Formula, Space group, Method, Result
zinc-blende ZnS, F-43m, r2SCAN+D4, unit cell volume (8 atoms) 154.8 Å³
ScNbO4, "I-4m2, no. 119", DFT-HSE06, unit-cell volume (12 atoms) 156.7 Å³; volume per atom 13.06 Å³
Tl2ZnGeS4, "I-42m, no. 121", r2SCAN+rVV10, conventional cell volume 373.0 Å³; number of atoms in the cell 16
Hf2ZrSSe5, "Cm, no. 8", r2SCAN+D3(BJ), volume of the unit cell 446.6 Å³; number of atoms in the cell 18; volume per atom 24.81 Å³